First-principles data

PBEsol, at the ground state's structure gives K2GdBr5 (space group Pnma) an estimated energy of the trivalent cerium 5d state below the bottom of the conduction band of 1.14 eV.

PBEsol, at the ground state's structure predicts that monoclinic Y<sub>2</sub>Si<sub>3</sub>O<sub>3</sub>N<sub>4</sub> (space group No. 4) has an estimated energy of the trivalent cerium 5d state below the bottom of the conduction band of 0.59 eV.

PBEsol, at the ground state's structure gives orthorhombic CaAl<sub>2</sub>O<sub>4</sub> (calcium aluminum oxide) (space group No. 62) an estimated energy of the trivalent cerium 5d state below the bottom of the conduction band of 0.27 eV.

r2SCAN+U, at the ground state's structure predicts that LaYSiO4(CN2) (space group P21/c, no. 14) has an estimated energy of the trivalent cerium 5d state below the bottom of the conduction band of 0.52 eV.